Simulation summary

With r²SCAN, we obtain for Fe13Pt3 (Pm-3m) a volume of 12.7 Å³ per atom.
Calculations on Tm(SeO3)F (P21/c) (at 600 K) with r²SCAN yield a lattice thermal conductivity (a) of 2.0 W/(m K), a lattice thermal conductivity (b) of 1.5 W/(m K) and a lattice thermal conductivity (c) of 1.5 W/(m K).
Calculations on Rb4US5 (I4/m) with HSE06 yield a calculated band gap of 2.02 eV.
With HSE06, we obtain for GaAl5As4Sb2 (P3m1) ([0001]–[1-100] shear strain: +5.4%) a mean distance to the nearest neighbour of 2.500 Å, a shortest distance from Sb to its first shell of neighbours of 2.577 Å and a longest distance from Sb to its first shell of neighbours of 2.666 Å.
With r²SCAN, we obtain for MgPtPd2 (P4/mmm) (ε_biax = +1% in the (001) plane) a volume of 15.3 Å³ per atom.
Calculations on ordered Cd0.8Zn0.2Te (R3m) with Boltzmann equation in r²SCAN+rVV10 yield a share of the lattice thermal conductivity that is tunnelling between modes at 300 K by the Boltzmann equation in r2SCAN of 3.35 %, a ratio of the best direction's lattice thermal conductivity to the worst's at 300 K by the Boltzmann equation in r2SCAN of 1.05, a lattice thermal conductivity in its worst direction at 300 K by the Boltzmann equation in r2SCAN of 3.54 W/(m K), a mean width of the phonons, as a share of their frequency, at 300 K by the Boltzmann equation in r2SCAN of 2.33 % and a mean lattice thermal conductivity at 300 K by the Boltzmann equation in r2SCAN of 3.66 W/(m K).
With r²SCAN, we obtain for ZrPdPt4 (Cmcm) a field gradient Vzz (Zr) of 2.24 ×10²¹ V/m², a field gradient's asymmetry (Zr) of 0.07, a quadrupole coupling size (Zr) of 9.54 MHz, a highest NQR line (Zr) of 2.86 MHz and a field gradient Vzz (Pd) of -5.28 ×10²¹ V/m².
Calculations on α-ThSi2-type LaSi2 with r²SCAN yield an electrons per atom (filled shells, La 5d) of 2.2, a band centre from the Fermi level (filled shells, La 5d) of -2.79 eV, an electrons per atom (filled shells, La 4f) of 0.2, a band centre from the Fermi level (filled shells, La 4f) of -1.61 eV, an electrons per atom (filled shells, Si 3p) of 2.8 and a band centre from the Fermi level (filled shells, Si 3p) of -3.81 eV.
With r²SCAN with spin–orbit coupling, we obtain for conduction-band electrons in Ba2CaSnS4 (P2/m) a Seebeck coefficient at 600 K (doping 1e+18 per cm³) of -599 μV/K, a Seebeck coefficient at 600 K (doping 1e+19 per cm³) of -402 μV/K, a Seebeck coefficient at 600 K (doping 1e+20 per cm³) of -214 μV/K and a Seebeck coefficient at 600 K (doping 1e+21 per cm³) of -73 μV/K.
With r²SCAN, we obtain for Ti3Nb2Ir (Cmmm) a mean Bader charge (Ti) of 1.09 e, a mean Bader charge (Nb) of -0.53 e and a mean Bader charge (Ir) of -2.20 e.
With r²SCAN+rVV10, we obtain for the (001) surface of VS3 (P21/m) (ending in 2 S over V) a moment within spheres of topmost atoms (V) of 1.07 μB.
Calculations on C10H10AgF6N4PS (P21212) with HSE06 yield a calculated least direct gap of 4.04 eV and a calculated band gap with spin-orbit coupling of 3.98 eV.
Calculations on KAgCoCl6 (C2) with r²SCAN+U+rVV10 yield a volume of 26.4 Å³ per atom.
Calculations on K2Y2NpSe6 (C2/m) with r²SCAN+rVV10 yield a distance to the next valence band of its spin of 0.00 eV.
With r²SCAN with HSE06 band edges, we obtain for the Cr_Sb defect in Bi3SbO7 (P-1) (1a site (0, 0, 0), most favorable growth conditions for the defect) a formation energy with Fermi level at valence band top (charge +1) of 0.41 eV, a formation energy with Fermi level at valence band top (charge 0) of 1.22 eV, a formation energy with Fermi level at valence band top (charge -1) of 2.61 eV and a formation energy with Fermi level at valence band top (charge -2) of 4.32 eV.
Calculations on a (001) film of Fe5Co6Al (about 12 Å thick ({110} on the underlying cubic axes), with Ni for the outermost Co) with r²SCAN yield a work function of 4.87 eV.